{"compound": "YZrFe4", "space_group": "F-43m, cubic", "method": "r2SCAN", "unit cell volume (Z = 4) [Å³]": 378.0, "volume per atom [Å³]": 15.75}
{"compound": "ordered GeSe0.8S0.2", "space_group": "C2/m, monoclinic", "method": "r2SCAN", "volume of the conventional unit cell (20 atoms) [Å³]": 433.8, "volume per atom [Å³]": 21.69}
{"compound": "Zn2InPO2", "space_group": "I4/mmm, tetragonal", "method": "PBEsol", "unit cell volume [Å³]": 175.9, "number of formula units Z": 2}
{"compound": "Mn3Ga4", "space_group": "C2/m, monoclinic", "method": "r2SCAN", "conventional cell volume (Z = 2) [Å³]": 217.4}
{"compound": "BaAl2ZrO6", "space_group": "P4/mmm, tetragonal", "method": "PBEsol", "unit cell volume (Z = 1) [Å³]": 103.9}
{"compound": "Sc2AuCuGe2", "space_group": "P3m1, trigonal", "method": "AM05", "cell volume V (Z = 1) [Å³]": 102.7}
{"compound": "Ta2Nb5W", "space_group": "I4/mmm", "method": "r2SCAN", "cell volume V [Å³]": 283.2, "number of atoms in the cell": 16}
{"compound": "RuMoN2", "space_group": "P-3m1, trigonal", "method": "revPBE", "unit cell volume (Z = 1) [Å³]": 40.57}
{"compound": "TaReTe4", "space_group": "Pmmn, orthorhombic", "method": "r²SCAN+rVV10", "cell volume (Z = 2) [Å³]": 314.8}
{"compound": "Ga3P2Sb", "space_group": "P3m1, trigonal", "method": "PET-OMat-S (machine-learned potential)", "unit cell volume [Å³]": 142.5, "number of formula units Z": 1, "volume per atom [Å³]": 23.75}
{"compound": "verbeekite (palladium diselenide)", "method": "r2SCAN", "cell volume (Z = 4) [Å³]": 252.1}
{"compound": "Y3RhSn3Ge2", "space_group": "P-62m, hexagonal", "method": "r2SCAN", "unit-cell volume (9 atoms) [Å³]": 203.3}
{"compound": "Ba3SrSn3Si", "space_group": "Pmm2, orthorhombic", "method": "PBEsol", "volume of the unit cell [Å³]": 281.9, "number of formula units Z": 1, "volume per atom [Å³]": 35.24}
{"compound": "GeSiCSn", "space_group": "Pm, monoclinic", "method": "PBEsol", "cell volume (Z = 2) [Å³]": 144.9}
{"compound": "orthorhombic yttrium indium oxide", "method": "CHGNet 0.3.0+D3(BJ) (machine-learned potential)", "cell volume [Å³]": 262.2, "number of atoms in the cell": 20}
{"compound": "RaAu2Cl6", "space_group": "Immm", "method": "PBEsol", "unit-cell volume (18 atoms) [Å³]": 494.9, "volume per atom [Å³]": 27.50}